Calculated properties

r2SCAN+rVV10 with HSE06 band edges predicts that S-site F in Cu2MgSiTe3S (Cm, no. 8) has a (+/-) level relative to the valence band maximum of 0.79 eV and a (+/-) level's depth below the conduction band minimum of 0.93 eV.

DFT-HSE06 predicts that Hf-site Fe in ordered Hf0.75Zr0.25O2 (P1, no. 1) (1a (0.53, 0.5, 0.94)) has a (+/0) level relative to the valence band maximum of 0.53 eV, a donor ionization energy (+/0) of 5.25 eV, an acceptor ionization energy (0/-) of 0.68 eV, a (0/-) level's depth below the conduction band minimum of 5.10 eV, a (-/2-) level relative to the valence band maximum of 3.21 eV and a (-/2-) level's depth below the conduction band minimum of 2.57 eV.